Computed values

DFT-HSE06 gives amorphous 42.1MgO·35.1SiO₂·17Al₂O₃·5.8TiO₂ (remark: a learned potential made the glass) a theoretical gap with tail states of 5.02 eV.

r²SCAN+rVV10 gives monoclinic Ga₂O₃(100) deposited on cubic SrS(100) a work of separation of 0.50 J/m², a shortest distance across of 2.60 Å and an interface dipole of 0.98 eV.

r²SCAN+U gives RbCrMoF6 (space group C2/c) a largest spin moment within a sphere of 3.16 μB.

DFT-r2SCAN gives Sc₂Cu₄As₅ (space group I4/mmm, no. 139) a colour CIELAB (L*) of 75, a colour CIELAB (a*) of 6, a colour CIELAB (b*) of 3 and a colour CIELAB (C*) of 7.

r²SCAN+rVV10 shifted to the HSE06 gap gives Rb₃LaAc₂S₆ (space group C2/m, no. 12) an onset of direct absorption at 1 per μm of 3.78 eV, a theoretical onset above band gap of 0.14 eV, an onset of direct absorption at 10 per μm of 3.93 eV, a direct absorption at 589 nm of 0.00 per μm and an efficiency of an ideal solar cell 0.5 μm thick by direct absorption of 0.3 %.

DFT-r2SCAN gives 21R-carborundum an electron Frohlich coupling of 0.455, an electron polaron binding of 55 meV, an electron polaron mass of 0.52 m_e and a mean longitudinal polar phonon of 121 meV.

DFT-r2SCAN predicts that a-Si₀.₅₃Al₀.₄₇O₀.₈₄₆N₀.₆₁₃ (remark: a learned potential made the glass) has a static dielectric constant of 7.655.

DFT-r2SCAN predicts that copper(II) selenate (space group P-1, no. 2) (remark: without LO-TO splitting) has a top optical phonon of 889 cm-1.

PET-OMat-S (machine-learned potential) gives CoPd₂ (space group Pnma, no. 62) a volume of 14.0 Å³/atom.

r²SCAN+U predicts that Cu₂CoSiO₅ (space group C2/m, no. 12) has an elastic constant (C44) of 46.7 GPa, an elastic constant (C55) of 55.3 GPa, an elastic constant (C66) of 42.6 GPa, an elastic constant (C15) of -42.4 GPa, an elastic constant (C25) of -1.3 GPa and an elastic constant (C35) of -45.0 GPa.

r²SCAN+rVV10 predicts that P63/mmc Co(10-10) on Pm-3m CuAu3(100) has a work of separation of 3.46 J/m², a shortest distance across of 2.32 Å and a contact potential of -0.152 eV.

As measured, Pt on InP has a Schottky barrier for electrons of 0.54 eV (300 K, n-type) and a Schottky barrier for holes of 0.72 eV ((100) face, p-type, in air). r²SCAN with HSE06 band edges predicts that Pt on InP(110) (remark: this method failed a lab check: a barrier's change between two contacts on one III–V crystal; this method failed a lab check: a barrier's change between two nitrides or other such compounds on Si or Ge) has an electron barrier of 0.452 eV and a hole barrier of 0.884 eV.